- NiIn6Bi2 in P-62m, (10-10) surface, 20.6 Å film: r²SCAN average nearest-neighbor distance ⟨d_NN⟩ 2.830 Å, z_max − z_min of the slab's atomic positions 17.96 Å, closest atom–atom distance 2.696 Å
- Fe1 Mo1 Sc1 in Imma: r²SCAN atomic volume 16.4 Å³ per atom
- SrMg3SiN4 in I41/a: r²SCAN elastic constant C11 218 GPa, elastic constant C12 73.4 GPa, elastic constant C13 84.4 GPa, elastic constant C33 246 GPa, elastic constant C44 82.5 GPa, elastic constant C66 97.7 GPa
- Ag3 O4 P1 in Pmn2₁: HSE calculated smallest direct gap 1.88 eV, calculated E_g^SOC 1.85 eV
- Bi12 O20 Sb1 in I23: r²SCAN atomic volume 16.6 Å³ per atom
- Pt5InP in P4/mmm, neutral In vacancy, In-rich: r²SCAN ΔE_f without atomic relaxation 2.71 eV, ΔM_tot 0.0 μB
- Cu1 Si1 Ti1 in Pnma: r²SCAN (remark: metallic, and in good metals electrons carry most of the heat) electronic contribution to the thermal conductivity at 300 K (Wiedemann–Franz law) 17 W m⁻¹ K⁻¹, bulk-to-shear modulus ratio 1.92, longitudinal sound velocity v_L 6.94 km/s, transverse sound velocity 3.85 km/s, average acoustic velocity 4.29 km/s, Debye temperature T_D 535 K, κ_L,min 1.4 W m⁻¹ K⁻¹
- SrThBr6 in Pmma, electrons: HSE06 + spin-orbit coupling peak thermoelectric power factor per relaxation time at 600 K 3.8 ×10¹⁰ W/(m K² s), peak thermoelectric power factor per relaxation time at 900 K 3.8 ×10¹⁰ W/(m K² s)
- RbTlAu2I4 in I222: GGA-PBEsol (remark: doubtful) electron effective mass 0.78 m_0
- Ag7 Ca1 Zn5 in Imm2: r²SCAN ħω_p 6.04 eV, square root of the mean-square Fermi velocity 8.74 ×10⁵ m/s, bulk resistivity × electron mean free path 12.2 ×10⁻¹⁶ Ω m², smallest intraband plasma frequency 5.88 eV, maximum plasma energy ħω_p 6.19 eV, ρλ product along the best axis 11.4 ×10⁻¹⁶ Ω m²
- Cu2 Mo1 Ni4 in Cmmm: r²SCAN unscreened free-electron (Drude) plasma energy 4.94 eV, minimum principal-axis bare plasma energy ħω_p,min 3.44 eV, energy of the lowest-lying plasmon 13.26 eV, −ε′/ε″ (633 nm) 0.23, solar energy absorption of an opaque layer 31 %, light transmittance τ_v of a 10 nm layer 14 %
- Al5 Cu5 Ge1 O12 in Pm: r2SCAN+U+rVV10 atomic volume 10.0 Å³ per atom
- Ga1 Nb12 Sn3 in Pmmm: r²SCAN unscreened free-electron (Drude) plasma energy 3.07 eV, energy of the lowest-lying plasmon 18.93 eV, solar energy absorption of an opaque layer 39 %, light transmittance τ_v of a 10 nm layer 19 %, bandwidth of hyperbolic dispersion 0.00 eV, mean imaginary dielectric constant ε₂ due to interband transitions at wavelengths of 800 to 2500 nm 45
- Ga3O3(PO4) in R3m, Sm on Ga's site, in the growth that favours it most: r2SCAN with HSE06 band edges (remark: further charges may be stable) E_form (E_F at midgap) 2.80 eV
- Mg3 Pd4 Zr1 in P4/mmm: r²SCAN abs. cross section per particle volume (small sphere in water, 400–700 nm) 27 μm²/μm³, abs. cross section per particle volume (small sphere in water, 700–1350 nm) 4.1 μm²/μm³
- Ge2 N1 Zr6 in P-31m, (11-20) plane strained biaxially by -2%: HSE DOS within ~0.2 eV of E_F 0.473 states/eV per atom, energy difference ΔE with respect to the unstrained lattice 5.082 meV/atom, average in-plane normal stress (+ tensile, − compressive) -2.560 GPa